DFT results

Calculations on tetragonal InAgSe2 with LAK yield a unit cell volume of 476.5 Å³, a number of formula units Z of 4 and a volume per atom of 29.78 Å³.
Calculations on Pb2Hg2S3Se (space group P3m1) with PET-OMat-S (machine-learned potential) yield a unit cell volume of 258.9 Å³ and a number of atoms in the cell of 8.
With mBEEF, we obtain for TiHfZr2 (space group P4/mmm) a unit cell volume of 84.21 Å³ and a number of formula units Z of 1.
Calculations on Zn2Cd2PSe2I (space group Pc, #7) with r2SCAN+rVV10 yield a unit cell volume of 426.1 Å³ and a number of formula units Z of 2.
With DFT-HSE06, we obtain for HgRb2F4 (space group I4/mmm, #139) a conventional cell volume (Z = 2) of 294.8 Å³ and a volume per atom of 21.06 Å³.
Calculations on In6Ti6P2N (space group C2/m, #12) with DFT-PBEsol yield a conventional cell volume of 554.6 Å³ and a number of atoms in the cell of 30.
Calculations on NbTaGe2 (space group P-6m2, #187) with DFT-r2SCAN yield a conventional cell volume of 87.53 Å³ and a number of formula units Z of 1.
With DFT-r2SCAN, we obtain for BeZnSi4O10 (space group P2, #3) a unit-cell volume (Z = 1) of 206.7 Å³.
With optB88-vdW, we obtain for Al2InLi3Te6 (space group I-4, #82) a unit cell volume of 1498 Å³ and a number of formula units Z of 4.
Calculations on AlBNP (space group P3m1, #156) with DFT-r2SCAN yield a volume of the conventional unit cell (12 atoms) of 137.2 Å³ and a volume per atom of 11.44 Å³.
With DFT-PBEsol, we obtain for SnSi3O8 (space group Cmmm) a unit cell volume of 214.3 Å³, a number of formula units Z of 2 and a volume per atom of 8.930 Å³.
With HSE06+D3, we obtain for In2Ag2GeSe6 (space group Cc, #9) a volume of the unit cell (44 atoms) of 1105 Å³ and a volume per atom of 25.11 Å³.
With r2SCAN+D4, we obtain for C15H7Cl2N4O2 (space group P2_1/c, #14) (remark: doubtful: the cell isn't fully relaxed) a conventional cell volume of 1365 Å³ and a number of atoms in the cell of 120.
Calculations on InAu2Th2 (space group P4/mbm, #127) with DFT-r2SCAN yield a unit-cell volume of 257.0 Å³ and a number of formula units Z of 2.
With r2SCAN+D4, we obtain for YBi2O3Cl3 (space group Pmmn) a volume of the conventional unit cell of 331.0 Å³ and a number of atoms in the cell of 18.
Calculations on cubic perovskite SnPbO3 with r2SCAN+rVV10 yield a volume of the conventional unit cell of 67.08 Å³ and a number of formula units Z of 1.